First-principles data

Ba2VH6 (space group Fm-3m, No. 225) | HSE06 | calculated electronic band gap 2.92 eV
ordered ZnS0.5Se0.5 (space group I-42d, No. 122) | GW (G0W0@r2SCAN) | calculated electronic band gap 3.07 eV
27H-SiC, +1% [11-20] uniaxial strain, lateral dimensions fixed | HSE06 | calculated electronic band gap 2.77 eV [observed: unstrained SiC (hexagonal, P63mc): band gap = 2.86 eV (single crystal)]
RbCdBrCl2 (space group P4/mmm, No. 123) | HSE06 | calculated electronic band gap 2.68 eV
tetragonal perovskite PbTiO3, +3% shear deformation between [110] and [001] | PBEsol (remark: doubtful: it relaxed to a cell whose proportions differ from the given one's by over 8%) | calculated electronic band gap 1.73 eV
P4Se5 (space group P21, No. 4) | HSE06 | calculated electronic band gap 2.22 eV
Li2ScTlS2Se2 (space group P1, No. 1), ε_[010] = -1.5%, uniaxial | GW (G0W0@r2SCAN) | calculated electronic band gap 3.04 eV
langasite-type La3Ga5HfO14 | DD-RSH-CAM with spin-orbit coupling | calculated electronic band gap 6.99 eV